DFT results

With r2SCAN, we obtain for a dilute P solute in Zr5Si4 (P41212) (remark: it replaces Si) a solution enthalpy at the solid solubility limit of 0.08 eV and a solute misfit volume of -3.4 Å³ per solute atom.
Calculations on an isolated Si solute atom in Ti<sub>4</sub>ON<sub>3</sub> (#221) with r2SCAN (remark: it replaces Ti) yield a solution enthalpy at the solid solubility limit of 3.56 eV and a solute misfit volume of -2.4 Å³ per solute atom.
Calculations on dilute O<sub>N</sub> in V<sub>2</sub>La<sub>3</sub>N<sub>6</sub> (#139) with r2SCAN yield a solution enthalpy at the solid solubility limit of 0.33 eV and a solute misfit volume of -0.1 Å³ per solute atom.
With r2SCAN+rVV10, we obtain for a dilute Sn solute in mitrofanovite Pt3Te4 (R-3m) (remark: it replaces Te) a solution enthalpy at the solid solubility limit of 0.69 eV and a solute misfit volume of -0.5 Å³ per solute atom.
With r2SCAN, we obtain for an isolated S solute atom in orthorhombic SnAg<sub>3</sub> (remark: it replaces Sn) a solution enthalpy at the solid solubility limit of 1.26 eV and a solute misfit volume of -4.1 Å³ per solute atom.
Calculations on a dilute C solute on S's site in rock-salt ScS (Fm-3m) with r2SCAN yield a solution enthalpy at the solid solubility limit of 0.10 eV and a solute misfit volume of -6.2 Å³ per solute atom.
Calculations on an isolated Mn solute atom in AlTi<sub>2</sub>C MAX phase with r2SCAN (remark: it replaces Al) yield a solution enthalpy at the solid solubility limit of 0.74 eV, a solute misfit volume of -0.3 Å³ per solute atom and a magnetic moment of the solute atom of 4.1 μB.
Calculations on an isolated Cu solute atom in AlB2-type TaB<sub>2</sub> (#191) with r2SCAN (remark: it replaces B) yield a solution enthalpy at the solid solubility limit of 0.50 eV, a solute misfit volume of 7.6 Å³ per solute atom and an E<sub>bind</sub> of the solute with its most strongly bound neighboring vacancy of -0.24 eV.
Calculations on an isolated Mn solute atom in In<sub>4</sub>Ba (#139) with r2SCAN (remark: it replaces In) yield a solution enthalpy at the solid solubility limit of 0.36 eV, a solute misfit volume of -10.2 Å³ per solute atom and a magnetic moment of the solute atom of 4.3 μB.
With r2SCAN, we obtain for an isolated Ag solute atom in cementite-type Cr<sub>3</sub>C (remark: it replaces Cr) a solution enthalpy at the solid solubility limit of 2.78 eV and a solute misfit volume of 6.6 Å³ per solute atom.